First-principles data

compound  symmetry  method  result
YSc  No. 62  r2SCAN meta-GGA  average QTAIM atomic volume of Y 27.1 Å^3; average QTAIM atomic volume of Sc 31.3 Å^3
Tl3YbCl6  P21/c  r²SCAN+rVV10  Yb spin moment magnitude (with SOC) 0.77 μ_B